Simulation summary

Q: What does DFT-r2SCAN give for Sr3P2O2S6 in P-3m1, no. 164?
A: The zz component of the P electric-field-gradient tensor in its principal axis system is -2.18 ×10²¹ V/m², the EFG asymmetry parameter η at the P site is 0.00, the zz component of the O electric-field-gradient tensor in its principal axis system is 8.74 ×10²¹ V/m², the EFG asymmetry parameter η at the O site is 0.00, the abs(CQ) for O is 5.41 MHz and the highest NQR transition frequency for O is 1.62 MHz.

Task: estimate the DFT-r2SCAN result for Ti6Ni2N in C2/m, no. 12.
Answer: unscreened Drude plasma energy 2.66 eV, lowest of the three principal unscreened plasma energies 2.22 eV, lowest bulk plasmon energy 15.34 eV, plasmonic quality factor −ε1/ε2 at 633 nm 0.14, αs (opaque sample) 42 % and VLT (10 nm film) 25 %

Task: estimate the DFT-r2SCAN result for MgHg4Te5 in I-4, no. 82.
Answer: magnetization M 0.0 Bohr magnetons per atom

Q: What does MS-B86bl give for AuCu5 in P-62m, no. 189?
A: The calculated Eg is 0.0 eV.

Q: What does DFT-r2SCAN give for SrY12Co6 in Im-3, no. 204?
A: The TC is 188 K, the TMF is 349 K and the ΘCW is 349 K.

Q: What does r2SCAN+U give for Sr3TiMo2O9 in C2?
A: The G-modulus is 94.8 GPa, the elastic modulus is 242 GPa, the transverse contraction ratio is 0.28, the density is 5.67 g/cc, the bulk modulus is 180 GPa and the universal elastic anisotropy (AU) is 0.27.

Task: estimate the r2SCAN+rVV10 result for C4H7O2N in P21, no. 4.
Answer: 2p-projected electron count per C site in the occupied bands 2.6, centre of gravity of the occupied C 2p states with respect to the top of the valence band -4.67 eV, 1s-projected electron count per H site in the occupied bands 0.6, centre of gravity of the occupied H 1s states with respect to the top of the valence band -5.45 eV, 2p-projected electron count per O site in the occupied bands 4.7 and centre of gravity of the occupied O 2p states with respect to the top of the valence band -2.39 eV

Q: What does HSE06 + SOC give for mobile electrons in chalcopyrite-type BeSiP2?
A: The maximum power factor per unit relaxation time (PF/τ) at 300 K is 11 ×10¹⁰ W/(m K² s), the maximum power factor per unit relaxation time (PF/τ) at 600 K is 29 ×10¹⁰ W/(m K² s) and the maximum power factor per unit relaxation time (PF/τ) at 900 K is 57 ×10¹⁰ W/(m K² s).

Q: What does DFT-HSE06 give for KBi2CuS4 in Cmc21, no. 36?
A: The calculated minimum direct band gap is 1.50 eV, the calculated band gap in the presence of spin-orbit coupling is 0.77 eV and the calculated direct gap Eg,dir with spin-orbit coupling included is 0.77 eV.

Task: estimate the DFT-r2SCAN result for TiSb2 in C2/m, no. 12.
Answer: unscreened Drude plasma energy 3.40 eV, lowest of the three principal unscreened plasma energies 2.68 eV, lowest bulk plasmon energy 16.63 eV, αs (opaque sample) 47 %, VLT (10 nm film) 20 % and spectral extent of optical hyperbolicity 0.00 eV

Task: estimate the r2SCAN+U result for Rb2FeCrF6 in I4/mmm, no. 139.
Answer: mh* (ab plane) 23 m₀ and hole effective mass along the c axis 2.1 m₀

Q: What does DFT-r2SCAN give for La2WO6 in P212121, no. 19?
A: The K0 is 119 GPa.

Q: What does DFT-r2SCAN give for Ag2Au2Zn7 in C2/m?
A: The mean atoms-in-molecules (AIM) basin volume for Ag is 17.3 Å^3, the mean atoms-in-molecules (AIM) basin volume for Au is 20.8 Å^3 and the mean atoms-in-molecules (AIM) basin volume for Zn is 12.9 Å^3.

Q: What does r2SCAN+U give for CsO3 in P21/c, no. 14?
A: The G-modulus is 7 GPa and the elastic modulus is 18 GPa.

Task: estimate the DFT-r2SCAN result for Sr2MnPt4Ge3 in P-4m2, no. 115.
Answer: ρλ along the worst axis 90.9 ×10⁻¹⁶ Ω m²

Q: What does DFT-HSE06 give for MnNiP4 in P2/m, no. 10?
A: The K0 is 181 GPa.

Q: What does DFT-r2SCAN give for TlBe2(BO3)F2 in R32, no. 155?
A: The distance to the convex hull is 0.0 meV atom⁻¹, the E_coh is 5.69 eV per atom, the density is 4.74 g/cc and the SOC-corrected formation energy is -2.761 eV per atom.

Task: estimate the r2SCAN+rVV10 result for the 119Sn Mössbauer spectrum of Tl2Sn3Te4 in C2/m, no. 12.
Answer: mean isomer shift δ with respect to CaSnO3 or SnO2 3.38 mm/s

Q: What does AM05 give for Ta3Co2Cu in P4/mmm, no. 123?
A: The average DOS within approximately ±0.2 eV of the Fermi level is 0.983 states/eV per atom.

Q: What does DFT-r2SCAN give for TiPd4Pt in Cmmm?
A: The elastic tensor component C11 is 266 GPa, the elastic tensor component C12 is 168 GPa, the elastic tensor component C13 is 169 GPa, the elastic tensor component C22 is 270 GPa, the elastic tensor component C23 is 158 GPa and the elastic tensor component C33 is 270 GPa.

Task: estimate the optB86b-vdW result for SeOF2 in P21/m, no. 11.
Answer: calculated Eg 3.7 eV

Task: estimate the DFT-PBEsol result for SrZn2F6 in P-31m (-1% uniaxial strain along [1-100]).
Answer: minimum optical phonon frequency ω_min at the Γ point (imaginary modes negative) 94.22 1/cm, average ε∞ 2.320 and orientationally averaged refractive index in the long-wavelength limit 1.523

Q: What does r2SCAN+U give for NaPuGe2Br8 in P-1, no. 2?
A: The mean atoms-in-molecules (AIM) basin volume for Na is 9.9 Å^3, the mean atoms-in-molecules (AIM) basin volume for Pu is 21.8 Å^3, the mean atoms-in-molecules (AIM) basin volume for Ge is 19.9 Å^3 and the mean atoms-in-molecules (AIM) basin volume for Br is 40.1 Å^3.

Task: estimate the DFT-r2SCAN result for ZnCd4S2Te3 in R3m.
Answer: heat of formation -0.6 eV per atom